compound	space group	method	cell volume (Z = 4) [Å³]
triclinic AlHF2	P-1	r²SCAN+rVV10	157.6